{"formula": "monoclinic Bi4Sc2In6Ga4O21", "sg": "Cm, No. 8", "case": "wavelength: 633, thickness: 10", "xc": "r2SCAN, for the best-conducting or the mean polarisation", "energy of the lowest plasmon for the best-conducting or the mean polarisation [eV]": 1.89, "photon energy at which transitions between bands give an ε2 of 1 for the best-conducting or the mean polarisation [eV]": 2.09}
{"formula": "monoclinic PrPd3Sb2", "sg": "C2/m, No. 12", "xc": "r2SCAN, for the best-conducting or the mean polarisation", "remark": "above a zero of ε1 at 1.74 eV that is too damped to count", "energy of the lowest plasmon for the best-conducting or the mean polarisation [eV]": 13.98}